First-principles data

* TlCu<sub>2</sub>Se<sub>2</sub> [I4/mmm, tetragonal]: PET-OMAD-S (machine-learned potential) atomic volume 20.1 Å3/atom
* Li<sub>2</sub>IrCu [P-6m2, hexagonal]: DFT (r2SCAN) r2SCAN square-wire resistivity ρ (w = 8 nm, T = 300 K) 11.9 uOhm cm
* ordered Mg<sub>0.5</sub>Cd<sub>0.5</sub>S [P3m1, trigonal], As<sub>S</sub> (next to 3 Cd and 1 Mg), 1 out of 18: r²SCAN0 theoretical gap between the highest occupied and lowest unoccupied levels 1.640 eV, total spin magnetic moment of the cell 1 μB, maximum site-projected spin moment 0.307 μB
* LuBSe<sub>3</sub> [R-3c, rhombohedral]: HSE06@PBE theoretical band gap E<sub>g</sub> 2.56 eV